Calculated properties

Compound, Symmetry, Method, Work of adhesion to Zn(0001) (r2SCAN+rVV10) [J/m2], Adhesion-to-cohesion ratio for contact with zinc (0001) at the r²SCAN-rVV10 level
Ta8Sn, I4/mmm, r²SCAN+rVV10, 3.11, 2.615